First-principles data

Q: What does GGA-PBEsol give for HfWO5 (C2/m) (Cm order with 86% unlike pairs)?
A: The total energy with respect to the Pm-ordered phase is -76.49 meV per atom.